With r2SCAN with HSE06 band edges, we obtain for F on O's site in TiSnO4 (I41md) (site 8b at 0 0.2 0.24) (remark: further charges may be stable) a full width at half maximum of the emission band at 300 K for hole capture at charge 0 of 0.63 eV.
Calculations on a neutral sulfur monovacancy (site 8 of 9) in Hf₄ZrS₉Te (#156) (45 atoms/cell) with HSE06+D3(BJ) yield an average DOS within approximately ±0.4 eV of the Fermi level of 0.242 states/eV per atom.
With r2SCAN+rVV10, we obtain for amorphous Zn56In44 oxide (remark: a learned potential made the glass; this method failed its lab check; its conductivities tend to be low) a 100 K thermal conductivity by the Allen-Feldman (AF) method of 0.459 W/mK, a 150 K thermal conductivity by the Allen-Feldman (AF) method of 0.591 W/mK, a 200 K thermal conductivity by the Allen-Feldman (AF) method of 0.679 W/mK, a 250 K thermal conductivity by the Allen-Feldman (AF) method of 0.738 W/mK, a 400 K thermal conductivity by the Allen-Feldman (AF) method of 0.826 W/mK and a 500 K thermal conductivity by the Allen-Feldman (AF) method of 0.851 W/mK.
With DFT (r2SCAN), we obtain for InSn₃Te₄ (#123) an elastic shear modulus of 24 GPa and a Young's modulus of 60 GPa.